Simulation summary

According to HSE, BaReO3 [Pm-3m] has a unit cell volume (5 atoms) of 65.60 Å³.
At the PET-OMat-S (machine-learned potential) level, half-Heusler PtTiGe [F-43m] shows a unit cell volume (12 atoms) of 214.8 Å³ and a volume per atom of 17.90 Å³.
At the PET-MAD-S 1.6 (machine-learned potential) level, BeCsF₃ [P2₁2₁2₁] (remark: doubtful) shows a unit cell volume (20 atoms) of 361.2 Å³ and a volume per atom of 18.06 Å³.
At the SevenNet-0 (machine-learned potential) level, GeSiO4 [I41md] shows a unit cell volume (24 atoms) of 212.5 Å³.